Computed values

Calculations on C15 YNi₂ with vdW-DF2 yield a unit cell volume of 390.3 Å³, a number of formula units Z of 8 and a volume per atom of 16.26 Å³.
With PET-OMat-S (machine-learned potential), we obtain for LaAl₃ (Pmmn, orthorhombic) a unit cell volume (Z = 2) of 177.3 Å³.